First-principles data

r2SCAN meta-GGA predicts that LaCuAl4Si2 (P4/mmm) has a net spin moment of 0.0 μB per atom.